C6H4F2 (space group P21/c) was studied in r2SCAN+rVV10, where its average QTAIM atomic volume of C equals 10.4 Å3, its average QTAIM atomic volume of H equals 6.2 Å3 and its average QTAIM atomic volume of F equals 15.3 Å3.
Within DFT-r2SCAN, Zr4CoAg intermetallic (space group P4/mmm) is found to have an average QTAIM atomic volume of Zr of 19.1 Å3, an average QTAIM atomic volume of Co of 19.7 Å3 and an average QTAIM atomic volume of Ag of 24.0 Å3.